monoclinic FeIr4Co3 [C2/m], Ru substituting for Ir, 1 in 16; r2SCAN (remark: doubtful: the cells may be in different spin or electronic states, so their differences needn't come from the stated change); substitution energy 0.35 eV
trigonal ZrVI6 [P-31m]; r2SCAN+D4; magnetic moment 0.00 Bohr magnetons per atom
orthorhombic AgAlTe2 [Pmn2_1]; r2SCAN+rVV10; formation energy relative to the convex hull 82 meV per atom; cohesive energy of the solid 3.30 eV/atom; mass density 5.31 g/cm3; formation enthalpy with spin-orbit coupling -0.306 eV/atom
SrCo3Ga2 [P6/mmm]; r2SCAN; bandwidth of hyperbolic dispersion 0.00 eV; mean imaginary dielectric constant ε₂ due to interband transitions at wavelengths of 800 to 2500 nm 32
half-Heusler HfRhSb; r2SCAN shifted to the HSE06 gap; long-wavelength limit of the optical refractive index n∞ 3.76; ε∞ 14.1; n(589 nm) 4.69; absorption threshold for vertical transitions at α = 1 μm⁻¹ 2.18 eV; computed optical absorption onset relative to Eg 0.71 eV; absorption threshold for vertical transitions at α = 10 μm⁻¹ 2.25 eV
TiCr3N4 [Pm-3m]; AM05 (remark: not the ground state); magnetic moment 0.94 Bohr magnetons per atom
trigonal MgNiCoF6 [P-31c]; r2SCAN+U; gravimetric heat capacity at constant volume (298 K) 0.729 J/(g K)
CsPrS2 [R-3m], Zr on Pr's site, in the growth that favours it most; r2SCAN+rVV10 with HSE06 band edges (remark: further charges may be stable); ΔHf (EF = E_VBM + Eg/2) -0.42 eV
triclinic C4N5S3 [P-1]; r2SCAN+rVV10; largest atom-resolved magnetic moment 0.23 μ_B; net magnetization 0.00 T; E(lowest non-FM order) − E(FM) -23 meV per magnetic atom
rhombohedral TlReF6 [R-3m]; r2SCAN; Re spin moment magnitude (with SOC) 0.91 μ_B; spin contribution to the total magnetic moment with SOC 1.94 μB per formula unit
triclinic In6GaAs3Sb4 [P1], Te substituting for As (next to 1 Ga and 3 In), 1 in 6; r2SCAN; lattice parameter a 4.514 angstrom; lattice parameter b 9.995 angstrom; c-axis lattice parameter 11.00 angstrom; average nearest-neighbor distance at the 4-coordinate dopant site 2.903 angstrom; volume change per atom 2.555 %
monoclinic C11H9AgCl4N2O2 [P2_1]; HSE06; computed minimum direct band gap 3.53 eV; computed band gap in the presence of spin-orbit coupling 3.52 eV
monoclinic Sr2Mn(BO3)2 [C2/m]; r2SCAN + spin-orbit coupling; magnetocrystalline anisotropy constant 0.012 MJ/m³; MAE 0.0099 meV per magnetic atom
trigonal GdCrPoO6 [P-31c]; r2SCAN; ΔE to next VB (same spin) 0.00 eV
orthorhombic Cr3B4 [Immm]; PBEsol; magnetic moment 0.00 Bohr magnetons per atom
cubic MoFeSi [F-43m], at 300 K; r2SCAN; median heat-carrier MFP 63 nm; median vg (heat carriers) 3.8 km s⁻¹; median lifetime of heat-carrying phonons 16 ps